rMS-RPBEl gives Ag2Al3 intermetallic (P-3m1, No. 164) a volume of the unit cell of 89.02 Å³ and a number of atoms in the cell of 5.